| compound | space group | theory | result |
|---|---|---|---|
| NbO2F | P42/m | r²SCAN | unit cell volume (16 atoms) 273.1 Å³ |
| V8B | Cmcm | r²SCAN | unit cell volume (36 atoms) 450.0 Å³; volume per atom 12.50 Å³ |